Calculated properties

RuPt3 (space group Pm-3m) by DFT (LDA) → density of states within about 0.4 eV of the Fermi level 1.375 states/eV per atom
Ge (100)–TiRh3 interface by DFT (r2SCAN) → interface energy 0.14 J/m²
Li3PaPu3S8 (space group R-3m) by r2SCAN shifted to the HSE06 gap → refractive index at 589 nm (across c) 2.74, refractive index at 589 nm (along c) 2.37
TiNiPdZn (space group I-4m2) by DFT (r2SCAN) → quadrupole coupling size (Ni) 11.7 MHz, highest NQR line (Ni) 5.84 MHz, field gradient Vzz (Pd) -3.45 ×10²¹ V/m², field gradient's asymmetry (Pd) 0.00, quadrupole coupling size (Pd) 55.1 MHz, highest NQR line (Pd) 16.5 MHz